Calculated properties

When Ti9C4 (P31m) is calculated with r2SCAN, the E_form is -0.64 eV per atom.
We ran r2SCAN on Sn3Ca2O8 (R-3m) and found that its E_form is -2.33 eV per atom.